Computed values

* C18H6Ca3O12 in R-3: r2SCAN+rVV10 incompressibility K 28.3 GPa
* rhombohedral ScInSe2 in R3m: r2SCAN+rVV10 incompressibility K 45.8 GPa
* tetragonal C6H2Ag2N2O4 in P43: r2SCAN+rVV10 incompressibility K 33.8 GPa
* tetragonal CaLa2SnO in P4/mmm: r2SCAN+rVV10 incompressibility K 68.2 GPa
* TlCu2TaS4 in Ama2: DFT (r2SCAN) incompressibility K 18.9 GPa
* hexagonal Sc2VCo3 in P63/mmc: DFT (r2SCAN) incompressibility K 132 GPa
* C6H3B3F9K3 in P-1: r2SCAN+rVV10 incompressibility K 19.7 GPa